Computed values

Crystal, Space group, System, Functional, "Hole mass in HSE06, in the lightest direction [mₑ]", "Hole mass in HSE06, in the heaviest direction [mₑ]", Assured density-of-states mass of the holes in HSE06 [mₑ], Complexity factor of the holes in HSE06, Assured complexity factor of the holes in HSE06, "Least vertical distance from the holes' band to the next, near its edge, in HSE06 [eV]"
Mg6ZnAlSbTe7, "Pma2, no. 28", carriers: holes, DFT-HSE06, 0.25, 18.99, 0.84, 1.8, 1.8, 0.05